Q: What does r²SCAN give for monoclinic Nb$_3$VO$_{10}$ [C2/c, No. 15]?
A: The total spin moment is 0.00 μB per formula unit.